Simulation summary

crystal	space group	functional	strongest IR peak position [cm⁻¹]	integrated intensity of the strongest infrared absorption band [km/mol]	total infrared absorption intensity [km/mol]	wavenumber of the highest-lying longitudinal polar phonon [cm⁻¹]
Sn2SeS	Pmc21	r²SCAN+rVV10 and r²SCAN	130	500	2247	279